Calculated properties

| crystal | space group | case | theory | remark | result | experiment |
|---|---|---|---|---|---|---|
| HfY2O5 | C2/c | - | r²SCAN | - | formation energy -3.8 eV per atom | - |
| R-3m NaLuS2(10-14) on P4mm BaTiO3(110), fit 3 | - | - | r2SCAN+rVV10 with HSE06 band edges | - | valence offset (film less substrate) 1.93 eV; conduction offset (film less substrate) 1.89 eV | - |
| Pt7Rh2 | Fmmm | - | PBEsol | - | volume 15 Å³ per atom | - |
| Zn3Au4Mg2 | C2/m | - | r²SCAN | - | mean Bader charge (Mg) 1.63 e; mean Bader charge (Au) -1.04 e; mean Bader charge (Zn) 0.30 e | - |
| InCd2AgS4 | I-42m | Cd monovacancy (V_Cd) | r2SCAN+rVV10 with HSE06 band edges | further charges may be stable | transition level above valence band (-1/-2) 0.93 eV; transition level below conduction band (-1/-2) 0.83 eV | - |
| GaInSc4N2 | P-6m2 | - | r²SCAN | - | lowest optical phonon at the zone centre (negative if imaginary) 73.13 cm⁻¹ | - |
| m-hafnium dioxide | - | W–Y complex (W_Hf–Y_Hf) | r²SCAN | - | binding energy (positive if they attract) (W_Hf(+2) + Y_Hf(-1) → W_Hf–Y_Hf(+1)) 0.58 eV; binding energy (positive if they attract) (W_Hf(+1) + Y_Hf(-1) → W_Hf–Y_Hf(0)) 0.33 eV; binding energy (positive if they attract) (W_Hf(0) + Y_Hf(-1) → W_Hf–Y_Hf(-1)) 0.10 eV; binding energy (positive if they attract) (W_Hf(-1) + Y_Hf(-1) → W_Hf–Y_Hf(-2)) -0.14 eV | - |
| BiGaIn2 | P21/m | - | r2SCAN+rVV10 | - | electrons per atom (filled shells, In 5s) 1.3; band centre from the Fermi level (filled shells, In 5s) -4.62 eV; electrons per atom (filled shells, In 5p) 1.6; band centre from the Fermi level (filled shells, In 5p) -3.72 eV; electrons per atom (filled shells, Ga 4s) 1.3; band centre from the Fermi level (filled shells, Ga 4s) -5.54 eV | - |
| P21/c MoO2(010) on P4/nmm CaHI(001) | - | - | r2SCAN+rVV10 | - | shortest distance across 3.25 Å; interface dipole 0.0587 eV | - |
| Ge3Te2Se | P3m1 | mobile electrons | HSE06 + spin-orbit coupling | - | Seebeck coefficient at 300 K (doping 1e+18 per cm³) -422 μV/K; Seebeck coefficient at 300 K (doping 1e+20 per cm³) -85 μV/K; Seebeck coefficient at 300 K (doping 1e+21 per cm³) -57 μV/K | - |
| Nb2TaScC4 | P2/m | - | r²SCAN | metallic, and in good metals electrons carry most of the heat | bulk over shear modulus 1.35; longitudinal sound speed 8.19 km/s; transverse sound speed 5.00 km/s; mean sound speed 5.52 km/s; Debye temperature 731 K; minimum lattice thermal conductivity 2.0 W/(m K) | - |
| hexagonal samarium trihydride | P-3c1 | - | r²SCAN | - | bulk modulus 77 GPa | SmH3 (fcc metal sublattice, Fm-3m): bulk modulus = 80 GPa (high-pressure phase, extrapolated to zero pressure, pressure derivative fixed at 4, equation of state fit) |
| Co2MgNa3O6 | C2 | - | r2SCAN+U | - | hole mass (along b) 3.4 m_e; hole mass (along a) 3.4 m_e; hole mass (normal to the ab plane) 29 m_e | - |
| RbCr3S5 | C2/m | - | r²SCAN | - | mean on site force constant (Rb) 35 N/m; mean on site force constant (Cr) 183 N/m; mean on site force constant (S) 140 N/m | - |
| MoNa4O2N2 | P-1 | - | r²SCAN | - | field gradient Vzz (Mo) 4.84 ×10²¹ V/m²; field gradient's asymmetry (Mo) 0.48; quadrupole coupling size (Mo) 2.57 MHz; highest NQR line (Mo) 0.741 MHz | - |
| CsSrInI6 | P312 | - | PET-OMAD-S (machine-learned potential) | - | volume 51 Å³ per atom | - |
| BaZn2Hf2O7 | I4/mmm | - | r²SCAN | - | elastic constant (C11) 276 GPa; elastic constant (C12) 193 GPa; elastic constant (C13) 101 GPa; elastic constant (C33) 213 GPa; elastic constant (C44) 79.4 GPa; elastic constant (C66) 91.6 GPa | - |
| RhF4 | Cmmm | - | r2SCAN+rVV10 | - | Neel temperature 15 K; mean field temperature 31 K; Curie Weiss temperature -6.2 K; magnon bandwidth 22 meV; fastest magnon speed 4.5 km/s; slowest magnon speed 2.5 km/s | - |
| Al2WTi3 | P4/mmm | neutral interstitial He (He_i), 24-atom cell | HSE12s | - | density of states within about 0.4 eV of the Fermi level 0.464 states/eV per atom | - |
| Li4Ni3Ti3Sb2O16 | C2/m | - | r2SCAN+U | - | largest atomic moment 1.68 μB; magnetisation 0.00 T; lead of parallel spins over the best other order -2 meV per magnetic atom | - |
| AuCoSe2 | R-3m | positive charge carriers (holes) | HSE06 + spin-orbit coupling | - | Seebeck coefficient at 600 K (doping 1e+18 per cm³) 53 μV/K; Seebeck coefficient at 600 K (doping 1e+19 per cm³) 248 μV/K; Seebeck coefficient at 600 K (doping 1e+20 per cm³) 112 μV/K | - |
| Ni7O8 | Fm-3m | - | r2SCAN+U | - | largest atomic moment 1.66 μB; magnetisation 0.00 T; lead of parallel spins over the best other order -107 meV per magnetic atom | - |
| BiSrBS4 | C2/m | - | r2SCAN + spin-orbit coupling | - | undoped conductivity over relaxation time (best conducting, 900 K) 0.0010 ×10¹⁸ per Ω m s; undoped conductivity over relaxation time (second, 900 K) 0.00018 ×10¹⁸ per Ω m s; undoped conductivity over relaxation time (third, 900 K) 6.9e-05 ×10¹⁸ per Ω m s | - |
| Au2SrO4 | I41/a | Au antisite on the Sr site (Au_Sr) | HSE06 | - | transition level above valence band (+1/0) 0.63 eV; transition level below conduction band (+1/0) 2.63 eV; transition level above valence band (0/-1) 1.88 eV; transition level below conduction band (0/-1) 1.38 eV | - |
| pyrochlore-type scandium disilicate | - | interstitial Ar (Ar_i) | the study of a defect (r2SCAN, against HSE06's band edges) | - | defect's formation energy in mid-gap, under the growth that favours it 10.83 eV; interstitial's formation energy in mid-gap, from its element 10.83 eV | - |
| Au2YSr | P4/mmm | - | r²SCAN | - | formation energy -0.8 eV per atom | - |
| Mn2Co4GaGe | R-3m | - | r²SCAN | - | field gradient's asymmetry (Ge) 0.00; quadrupole coupling size (Ge) 1.41 MHz; highest NQR line (Ge) 0.234 MHz | - |
| Y2Rh2IrAuHg2 | Pmmm | - | r2SCAN+rVV10 | - | density 13.43 g/cm³; cohesive energy 4.71 eV/atom; states at Fermi level 0.199 per eV per atom | - |
| Li6GeI8 | Fm-3m | - | r2SCAN+rVV10 | - | field gradient Vzz (Li) 0.00 ×10²¹ V/m²; field gradient Vzz (Ge) 0.00 ×10²¹ V/m² | - |
| In4Ga3As4Sb3 | R3m | - | HSE06 | - | formation energy -0.3 eV per atom | - |
| CsCl-type CdTm | Pm-3m | - | HSE06 | - | computed band gap 0.0 eV | - |
| CoSrO6Br | P312 | - | PET-OMat-S (machine-learned potential) | without LO-TO splitting | highest zone-center phonon 666 cm⁻¹ | - |